Mg2BaS3 (P-3m1) | DFT (PBEsol) | frequency of the lowest Γ-point optical mode (negative values denote imaginary frequencies) 85.16 cm^-1 | average electronic part of the relative permittivity 5.937 | long-wavelength refractive index n∞ averaged over polarisation directions 2.437
FeGe2 (iron digermanide) (I4/mcm), +2.4% biaxial strain in the (110) plane, other dimensions held | DFT (PBEsol) | frequency of the lowest Γ-point optical mode (negative values denote imaginary frequencies) 124.0 cm^-1
Mg3Al (Fm-3m) | HSE06 hybrid DFT | frequency of the lowest Γ-point optical mode (negative values denote imaginary frequencies) 163.1 cm^-1
Sn2HfS6 (R-3), at 1 GPa | optB88-vdW | frequency of the lowest Γ-point optical mode (negative values denote imaginary frequencies) 13.39 cm^-1
VAg3SSe3 (R3m) | DFT-LDA | frequency of the lowest Γ-point optical mode (negative values denote imaginary frequencies) 29.45 cm^-1
delafossite CuLaO2 (R-3m), +2.4% biaxial strain in the (0001) plane | DFT (PBEsol) | frequency of the lowest Γ-point optical mode (negative values denote imaginary frequencies) 110.4 cm^-1
GaCl (gallium monochloride) (Cmcm), +1.6% uniaxial strain along [001], other dimensions held | PET-OMat-S+D3(BJ) (machine-learned potential) (remark: doubtful: it relaxed to a cell whose proportions differ from the given one's by over 8%) | frequency of the lowest Γ-point optical mode (negative values denote imaginary frequencies) 64.61 cm^-1
Cu2PbSrAs2 (P-3m1) | PET-OMat-S (machine-learned potential) | frequency of the lowest Γ-point optical mode (negative values denote imaginary frequencies) 46.34 cm^-1
SrCu3O4 (Cmmm), -1.5% uniaxial strain along [010], other dimensions held | r2SCAN meta-GGA | frequency of the lowest Γ-point optical mode (negative values denote imaginary frequencies) 119.6 cm^-1
Ru2SrGeAs (I4mm), +3% biaxial strain in the (001) plane, other dimensions held | r2SCAN meta-GGA | frequency of the lowest Γ-point optical mode (negative values denote imaginary frequencies) 99.87 cm^-1
Pt10RhIr (I4/mmm), -1.5% biaxial strain in the (001) plane | DFT (PBEsol) | frequency of the lowest Γ-point optical mode (negative values denote imaginary frequencies) 49.13 cm^-1
CoPtO2 delafossite, +1.2% biaxial strain in the (0001) plane | r2SCAN meta-GGA | frequency of the lowest Γ-point optical mode (negative values denote imaginary frequencies) 163.3 cm^-1